Q: What does AK13 give for SnGeSeTe (P21/m) (remark: doubtful)?
A: The me* is 0.37 mₑ.

Task: estimate the vdW-DF3-opt2 result for monoclinic LiAg₂VS₃Se (Cm) (remark: doubtful).
Answer: me* 2.38 mₑ

Q: What does HISS give for rhombohedral Rb₃LuCl₆ (R-3)?
A: The me* is 0.46 mₑ.

Task: estimate the r²SCAN+rVV10 result for orthorhombic SrB₂Se₆ (Cmce).
Answer: me* 0.91 mₑ

Q: What does r²SCAN give for rhombohedral zinc carbodiimide (ZnCN₂) (R-3m)?
A: The me* is 0.67 mₑ.

Task: estimate the r²SCAN result for monoclinic Ba₂Pd(OH)₆ (P2₁/c).
Answer: me* 6.40 mₑ

Q: What does r²SCAN give for triclinic SrAg₂ScF₈ (P-1)?
A: The me* is 3.00 mₑ.

Task: estimate the r²SCAN result for tetragonal Ra₂YO₃Cl (P4/nmm).
Answer: me* 0.50 mₑ

Q: What does r²SCAN give for β-trilithium nitride?
A: The me* is 0.37 mₑ.

Task: estimate the r²SCAN+rVV10 result for tetragonal Cs₃AuBr₂ (I4/mmm).
Answer: me* 0.49 mₑ

Q: What does GGA-PBEsol give for MgZn4SeS4 (Cm)?
A: The me* is 0.16 mₑ.

Task: estimate the r²SCAN result for Rb2Y2NpO6 (C2/m).
Answer: me* 10.00 mₑ

Task: estimate the r²SCAN+rVV10 result for triclinic C₂₈H₈F₁₀S₄ (P-1).
Answer: me* 1.20 mₑ

Q: What does r²SCAN give for Ba6Y2Al4O15 (P2/c)?
A: The me* is 0.68 mₑ.

Q: What does r²SCAN+rVV10 give for tetragonal Ca₄BiSbO (I4mm)?
A: The me* is 0.26 mₑ.

Task: estimate the r²SCAN+rVV10 result for triclinic C₁₆H₂₀O₂ (P-1).
Answer: me* 5.70 mₑ

Q: What does GGA-PBEsol give for Al3GaBP5 (Cm)?
A: The me* is 0.34 mₑ.

Q: What does r²SCAN+rVV10 give for monoclinic Sn₂NbCl₈ (C2/m)?
A: The me* is 3.30 mₑ.

Task: estimate the r²SCAN result for tetragonal strontium niobium oxynitride (SrNbO₂N) (I4cm).
Answer: me* 0.62 mₑ

Task: estimate the r²SCAN+U result for monoclinic RbUBr₄ (C2/c).
Answer: me* 0.24 mₑ

Task: estimate the LDA result for orthorhombic MgGaPO (Pca2₁).
Answer: me* 0.22 mₑ

Task: estimate the r²SCAN+rVV10 result for rhombohedral Ca₂SCl₂ (R-3m).
Answer: me* 0.84 mₑ

Q: What does r²SCAN give for tetragonal Zr₃GeO₈ (I-42m)?
A: The me* is 1.48 mₑ.

Q: What does GGA-PBEsol give for monoclinic Pb₂ZnSn₃S₆ (C2/m) (remark: doubtful: the gap is so narrow that the bands may be inverted)?
A: The me* is 0.14 mₑ.

Q: What does r²SCAN give for rhombohedral TlTc(SO₄)₂ (R-3)?
A: The me* is 9.70 mₑ.

Q: What does r²SCAN give for orthorhombic BaNb₆O₁₆ (Amm2) (remark: doubtful)?
A: The me* is 0.70 mₑ.

Q: What does r²SCAN give for monoclinic Pr₃GeO₅(PO₄) (P2₁/c)?
A: The me* is 1.00 mₑ.

Q: What does r²SCAN give for PdRuF6 (R-3)?
A: The me* is 7.30 mₑ.

Task: estimate the r²SCAN+rVV10 result for C12H8Br2O2S (C2/c).
Answer: me* 3.30 mₑ

Task: estimate the GGA-PBEsol result for monoclinic YScAl₄N₆ (Pm).
Answer: me* 0.32 mₑ

Q: What does r²SCAN give for MgO (P63mc)?
A: The me* is 0.37 mₑ.

Q: What does r²SCAN+rVV10 give for monoclinic Cs₃Ca₂NpS₆ (C2/m)?
A: The me* is 3.90 mₑ.